First-principles data

crystal; space group; case; functional; remark; result
LiMg4Os2H13; P63/mmc, #194; Li self-interstitial; r2SCAN with HSE06 band edges; further charges may be stable; "zero phonon line (hole capture at charge 0) 4.11 eV; relaxation energy (hole capture at charge 0) 0.50 eV; mean phonon energy (hole capture at charge 0) 68 meV; classical barrier to nonradiative capture (hole capture at charge 0) 6.44 eV; emission peak if radiative (hole capture at charge 0) 3.60 eV; emission width at 300 K (hole capture at charge 0) 0.47 eV"
Zr2Ir; I4/mcm, #140; (211) facet, Ir termination above Zr; r2SCAN; -; work function 3.94 eV